First-principles data

PBEsol predicts that SnPb4Se3Te2 (R3m) (+1.5% biaxial strain in the (11-20) plane, other dimensions held) has a total energy per atom referenced to zero strain of 4.662 meV per atom and an average in-plane stress (tensile positive) of 1.637 GPa. r²SCAN+U predicts that V4MgCu3O14 (P1) has a nearest-neighbour V–O distance of 1.64 Å, a nearest-neighbour Cu–O distance of 1.92 Å and a nearest-neighbour Mg–O distance of 1.99 Å. r²SCAN+rVV10 predicts that C20H36N6NiS2 (P-1) has a nearest-neighbour N–H distance of 1.04 Å, a nearest-neighbour H–C distance of 1.09 Å, a nearest-neighbour N–C distance of 1.18 Å, a nearest-neighbour C–S distance of 1.63 Å and a nearest-neighbour N–Ni distance of 1.90 Å. r²SCAN+rVV10 predicts that amorphous Ta70Zr30 oxide (remark: a learned potential made the glass) has a constant-volume specific heat (harmonic approximation, 500 K) of 0.385 kJ/(kg K) and a constant-volume specific heat (harmonic approximation, 600 K) of 0.399 kJ/(kg K).